First-principles data

Crystal & Space group & Functional & Formation energy [eV/atom] \\
\hline
La3NiN3 & P4/mmm & r²SCAN & -1.32 \\